DFT results

Crystal, Space group, Case, Method, Result
AcYCs2S4, R-3m, -, "PBEsol, harmonic", ratio of the lowest phonon gap's upper edge to its lower (1 if there is no gap) by PBEsol 1.12; zero-point energy by PBEsol 25.8 meV per atom; vibrational entropy at 298 K by PBEsol 317.6 J/(mol K); harmonic heat capacity at 298 K by PBEsol 190.4 J/(mol K)
Li2GeN2, P-3m1, -, "PBEsol, harmonic", ratio of the lowest phonon gap's upper edge to its lower (1 if there is no gap) by PBEsol 1; zero-point energy by PBEsol 80.6 meV per atom; vibrational entropy at 298 K by PBEsol 68.5 J/(mol K)
V3Os, Fm-3m, -, "PBEsol, harmonic", ratio of the lowest phonon gap's upper edge to its lower (1 if there is no gap) by PBEsol 1.24; zero-point energy by PBEsol 44.2 meV per atom; vibrational entropy at 298 K by PBEsol 97.6 J/(mol K); harmonic heat capacity at 298 K by PBEsol 88.8 J/(mol K)
CaCuSb, P63/mmc, element: Sb, "PBEsol, harmonic", ratio of the lowest phonon gap's upper edge to its lower (1 if there is no gap) by PBEsol 1; zero-point energy by PBEsol 24.8 meV per atom; vibrational entropy at 298 K by PBEsol 117.3 J/(mol K); harmonic heat capacity at 298 K by PBEsol 72.0 J/(mol K); mean frequency of Sb's vibrations by PBEsol 116 cm⁻¹; root-mean-square displacement of Sb along one axis at 298 K by PBEsol 0.097 Å
Pd2LaGe2, I4/mmm, element: Ge, "PBEsol, harmonic", ratio of the lowest phonon gap's upper edge to its lower (1 if there is no gap) by PBEsol 1.18; zero-point energy by PBEsol 24.1 meV per atom; vibrational entropy at 298 K by PBEsol 201.0 J/(mol K); mean frequency of Ge's vibrations by PBEsol 165 cm⁻¹; mean force constant of Ge by PBEsol 132 N/m; root-mean-square displacement of Ge along one axis at 0 K by PBEsol 0.0431 Å
ZrCu2Rb2S4, P42/mcm, element: Cu, "PBEsol, harmonic", ratio of the lowest phonon gap's upper edge to its lower (1 if there is no gap) by PBEsol 1.52; zero-point energy by PBEsol 31.1 meV per atom; vibrational entropy at 298 K by PBEsol 329.4 J/(mol K); mean frequency of Cu's vibrations by PBEsol 119 cm⁻¹; mean force constant of Cu by PBEsol 65 N/m; root-mean-square displacement of Cu along one axis at 0 K by PBEsol 0.0528 Å
NaHg2TiF6, P-1, element: Ti, "harmonic phonons (PBEsol, with r²SCAN+U's Born charges)", ratio of the lowest phonon gap's upper edge to its lower (1 if there is no gap) by PBEsol 1.02; zero-point energy by PBEsol 42.3 meV per atom; vibrational entropy at 298 K by PBEsol 342 J/(mol K); harmonic heat capacity at 298 K by PBEsol 218 J/(mol K); mean frequency of Ti's vibrations by PBEsol 349 cm⁻¹
Co4W2K3As6, I4/mmm, -, "PBEsol, harmonic", ratio of the lowest phonon gap's upper edge to its lower (1 if there is no gap) by PBEsol 1; zero-point energy by PBEsol 33.3 meV per atom; vibrational entropy at 298 K by PBEsol 488 J/(mol K)
Al2CaGe2, P-3m1, element: Ge, "PBEsol, harmonic", ratio of the lowest phonon gap's upper edge to its lower (1 if there is no gap) by PBEsol 1.14; zero-point energy by PBEsol 36.5 meV per atom; vibrational entropy at 298 K by PBEsol 149.5 J/(mol K); mean frequency of Ge's vibrations by PBEsol 157 cm⁻¹; mean force constant of Ge by PBEsol 129 N/m; root-mean-square displacement of Ge along one axis at 0 K by PBEsol 0.0428 Å
AgLi3Te2, P-4m2, element: Ag, "PBEsol, harmonic", ratio of the lowest phonon gap's upper edge to its lower (1 if there is no gap) by PBEsol 1.76; zero-point energy by PBEsol 33.2 meV per atom; vibrational entropy at 298 K by PBEsol 213.6 J/(mol K); harmonic heat capacity at 298 K by PBEsol 138.0 J/(mol K); mean frequency of Ag's vibrations by PBEsol 71 cm⁻¹; root-mean-square displacement of Ag along one axis at 298 K by PBEsol 0.158 Å
PdPtP4, P21/c, -, "PBEsol, harmonic", ratio of the lowest phonon gap's upper edge to its lower (1 if there is no gap) by PBEsol 1.1; zero-point energy by PBEsol 54.6 meV per atom; vibrational entropy at 298 K by PBEsol 127.2 J/(mol K)
YLi9, R-3m, element: Y, "PBEsol, harmonic", ratio of the lowest phonon gap's upper edge to its lower (1 if there is no gap) by PBEsol 1; zero-point energy by PBEsol 36.9 meV per atom; vibrational entropy at 298 K by PBEsol 298 J/(mol K); mean frequency of Y's vibrations by PBEsol 94 cm⁻¹; mean force constant of Y by PBEsol 66 N/m